Simulation summary

* orthorhombic Cu2GeTe3(121)/tetragonal SnO2(101) interface: r2SCAN+rVV10 shortest distance across 1.83 Å, interface dipole -1.30 eV